{"formula": "RbBi2Br7", "sg": "P-1", "xc": "r2SCAN+rVV10", "second-order elastic constant C11 [GPa]": 20.7, "second-order elastic constant C12 [GPa]": 11.4, "second-order elastic constant C13 [GPa]": 11.7, "second-order elastic constant C22 [GPa]": 24.7, "second-order elastic constant C23 [GPa]": 12.1, "second-order elastic constant C33 [GPa]": 26.5}
{"formula": "orthorhombic B2Os2Pr", "sg": "Fddd", "xc": "DFT (r2SCAN)", "second-order elastic constant C11 [GPa]": 280, "second-order elastic constant C12 [GPa]": 154, "second-order elastic constant C13 [GPa]": 191, "second-order elastic constant C22 [GPa]": 358, "second-order elastic constant C23 [GPa]": 120, "second-order elastic constant C33 [GPa]": 272}
{"formula": "trigonal BaLi2MgO8P2", "sg": "P-3", "xc": "DFT (r2SCAN)", "second-order elastic constant C15 [GPa]": -8.6}
{"formula": "monoclinic C8H4N8Tl2", "sg": "C2/c", "xc": "r2SCAN+rVV10", "second-order elastic constant C44 [GPa]": 5.3, "second-order elastic constant C55 [GPa]": 10.7, "second-order elastic constant C66 [GPa]": 9.3, "second-order elastic constant C15 [GPa]": 6.2, "second-order elastic constant C25 [GPa]": -0.4, "second-order elastic constant C35 [GPa]": 7.7}
{"formula": "tetragonal AuBaGaZn2", "sg": "I4mm", "xc": "DFT (r2SCAN)", "second-order elastic constant C11 [GPa]": 106, "second-order elastic constant C12 [GPa]": 20.9, "second-order elastic constant C13 [GPa]": 50.6, "second-order elastic constant C33 [GPa]": 80.3, "second-order elastic constant C44 [GPa]": 26.1, "second-order elastic constant C66 [GPa]": 2.3}
{"formula": "MgZn2S3", "sg": "Imm2", "xc": "DFT (r2SCAN)", "second-order elastic constant C11 [GPa]": 120, "second-order elastic constant C12 [GPa]": 34.4, "second-order elastic constant C13 [GPa]": 58.5, "second-order elastic constant C22 [GPa]": 119, "second-order elastic constant C23 [GPa]": 61.0, "second-order elastic constant C33 [GPa]": 95.5}
{"formula": "monoclinic As8CoRu3", "sg": "P2/m", "xc": "DFT (r2SCAN)", "second-order elastic constant C11 [GPa]": 317, "second-order elastic constant C12 [GPa]": 110, "second-order elastic constant C13 [GPa]": 90.5, "second-order elastic constant C22 [GPa]": 244, "second-order elastic constant C23 [GPa]": 45.6, "second-order elastic constant C33 [GPa]": 380}
{"formula": "monoclinic CsGaTe2", "sg": "C2/c", "xc": "r2SCAN+rVV10", "second-order elastic constant C44 [GPa]": 5.7, "second-order elastic constant C55 [GPa]": 5.7, "second-order elastic constant C66 [GPa]": 20.7, "second-order elastic constant C15 [GPa]": 0.1, "second-order elastic constant C25 [GPa]": 0.1, "second-order elastic constant C35 [GPa]": 0.1}